DFT results

1. cobalt manganese titanium oxide (CoMn₂TiO₆) in R3, no. 146, at a temperature of 300 K: r2SCAN+U cutoff frequency for 50% of the phonon heat transport 78 cm-1, cutoff frequency for 90% of the phonon heat transport 192 cm-1